DFT-PBEsol gives hexagonal NSc₂Sn (P6₃/mmc) a cell volume V of 132.2 Å³ and a number of formula units Z of 2.
DFT-PBEsol predicts that cubic CdSe (F4̄3m) has a conventional cell volume of 225.9 Å³ and a number of formula units Z of 4.
r²SCAN+rVV10 predicts that monoclinic MgSe₃Zr (P2₁/m) has a unit cell volume (Z = 16) of 1888 Å³.
DFT (r2SCAN) gives tetragonal Al₈Co₄Sr (I4/mmm) a volume of the conventional unit cell of 381.9 Å³ and a number of atoms in the cell of 26.
DFT (r2SCAN) predicts that monoclinic AsCa₂O₇V (Cm) has a cell volume (Z = 2) of 320.3 Å³.
r²SCAN+rVV10 predicts that Ni3ZnAl2 (P4/mmm) has a conventional cell volume (Z = 1) of 69.53 Å³ and a volume per atom of 11.59 Å³.
DFT-PBEsol predicts that InF3 (R-3c) has a unit cell volume (hexagonal axes) of 366.5 Å³, a number of atoms in the cell of 24 and a volume per atom of 15.27 Å³.
hybrid DFT (HSE06) predicts that cubic Cr₄NbZr (F4̄3m) has a cell volume (Z = 4) of 337.9 Å³ and a volume per atom of 14.08 Å³.
optB88-vdW predicts that orthorhombic Ag₃Ni₃Sn₂ (Pmm2) has a unit cell volume (8 atoms) of 130.1 Å³ and a volume per atom of 16.26 Å³.
r²SCAN+rVV10 predicts that trigonal ordered Hf₀.₅Zr₁.₅N (P3̄m1) has a unit-cell volume (12 atoms) of 192.1 Å³ and a volume per atom of 16.01 Å³.
PET-OMAD-S (machine-learned potential) predicts that ScNi2P2 (P-3m1) has a unit cell volume (Z = 1) of 70.45 Å³ and a volume per atom of 14.09 Å³.
DFT (r2SCAN) gives tetragonal O₆ScTaZr (P4₂nm) a unit cell volume (Z = 2) of 219.2 Å³.
DFT-PBE gives GeSiCSn (P3m1) a volume of the unit cell (8 atoms) of 152.3 Å³ and a volume per atom of 19.04 Å³.
DFT (r2SCAN) predicts that hexagonal Fe₃Ge₂Sc (P6₃/mmc) has a unit cell volume (12 atoms) of 177.0 Å³ and a volume per atom of 14.75 Å³.
HISS predicts that tetragonal PtZn₃ (P4/mmm) has a unit cell volume of 58.49 Å³ and a number of formula units Z of 1.
r²SCAN+rVV10 predicts that CsCl-type AlRh has a cell volume (Z = 1) of 26.32 Å³.
DFT (r2SCAN) predicts that GeSi5 (I-4m2) has a conventional cell volume of 246.4 Å³ and a number of atoms in the cell of 12.
DFT-PBE predicts that rhombohedral Cd₂STe (R3̄m) has a unit-cell volume (hexagonal axes) of 298.9 Å³, a number of formula units Z of 3 and a volume per atom of 24.91 Å³.
MACE-MPA-0 (machine-learned potential) predicts that Mg2SiO4 (I4/mmm) has a unit cell volume of 131.9 Å³ and a number of atoms in the cell of 14.
optB86b-vdW predicts that hexagonal As₄ClNaO₆ (P6/mmm) has a unit-cell volume of 206.5 Å³ and a number of atoms in the cell of 12.
MACE-MPA-0 (machine-learned potential) gives rhombohedral CoMg₂Zn₃ (R3̄m) a volume of the unit cell (hexagonal axes) of 277.9 Å³, a number of atoms in the cell of 18 and a volume per atom of 15.44 Å³.
DFT (r2SCAN) predicts that PtAl7F24 (C2/m) has a conventional cell volume (Z = 2) of 757.8 Å³ and a volume per atom of 11.84 Å³.
DFT-PBEsol predicts that orthorhombic B₂CoRe (Amm2) has a unit cell volume of 70.77 Å³ and a number of formula units Z of 2.
rev-vdW-DF2 gives tetragonal BiCaFS₂ (P4/nmm) a conventional cell volume of 219.4 Å³ and a number of atoms in the cell of 10.
DFT (r2SCAN) gives tetragonal GeRuTi₄ (I422) a unit cell volume (Z = 2) of 194.2 Å³.
PET-OMAD-S (machine-learned potential) predicts that tetragonal Cd₂P₄SiSn (I4̄) has a volume of the unit cell of 366.7 Å³ and a number of formula units Z of 2.
DFT-PBEsol predicts that tetragonal CuW (P4/nmm) has a cell volume of 55.46 Å³ and a number of formula units Z of 2.
DFT (r2SCAN) gives half-Heusler PtSbSc a volume of the unit cell (12 atoms) of 256.4 Å³.
DFT (r2SCAN) predicts that pyrite-type N₂Pd has a conventional cell volume (12 atoms) of 126.1 Å³.
MS-B86bl gives hexagonal C₂GaSnZr₄ (P6̄m2) a cell volume of 140.0 Å³, a number of atoms in the cell of 8 and a volume per atom of 17.50 Å³.
PET-OMAD-S+D3(BJ) (machine-learned potential) gives hexagonal ordered Ga₀.₅Al₀.₅S (P6̄m2) a cell volume (8 atoms) of 162.2 Å³.
DFT-PBEsol gives hexagonal BiMn (P6₃/mmc) a unit cell volume of 86.53 Å³, a number of formula units Z of 2 and a volume per atom of 21.63 Å³.